Calculated properties

According to HSE06, P-4m2 InGaP2(100) [zincblende (110)] on P-4m2 AlGaAs2(112) [zincblende (110)], fit 4 (remark: not checked against measurements) has a VBM of InGaP2 relative to AlGaAs2 of -0.12 eV and a CBM of InGaP2 relative to AlGaAs2 of -0.09 eV.

At the r2SCAN+U level, Sr6Cr2RuO12 (P-1) shows a C45 of -0.3 GPa, a C46 of 0.8 GPa and a C56 of -8.6 GPa.